Formula & Space group & Functional & Remark & Total spin moment [μB per formula unit] \\
\hline
monoclinic Al1 Ca3 Dy1 O12 Ti3 & #7 & B3LYP & 4f moments left out & 0.00 \\
tetragonal K1 La1 O2 & #129 & r2SCAN+rVV10 & - & 0.00 \\
orthorhombic B2 Fe5 Ir1 & #38 & r2SCAN & - & 14.19 \\
monoclinic Ge1 K1 S4 Y1 & #4 & r2SCAN+rVV10 & - & 0.00 \\
MoCuZn2 & P4/mmm & r2SCAN & - & 0.00 \\
tetragonal Cl4 Cu2 Mn1 & #82 & PBEsol & other calculations of this phase find no net moment & 5.00 \\
Al35Si2Sb35 & P31m & r2SCAN+rVV10 & - & 0.00 \\
monoclinic Mg1 O13 P3 V3 & #11 & r2SCAN+U & - & 2.0 \\